With PBEsol, we obtain for Cd2SeS (space group No. 115) a unit cell volume of 105.9 Å³ and a number of formula units Z of 1.

With PET-OMAD-S (machine-learned potential), we obtain for HgIn2Te3Se (space group No. 8) a conventional cell volume of 465.0 Å³ and a number of formula units Z of 2.

Calculations on La3RhAl3Ge2 (space group No. 189) with r2SCAN yield a volume of the unit cell of 203.1 Å³ and a number of atoms in the cell of 9.

Calculations on YUCl6 (space group R-3) with r2SCAN+U yield a volume of the conventional unit cell (hexagonal axes, Z = 3) of 723.8 Å³ and a volume per atom of 30.16 Å³.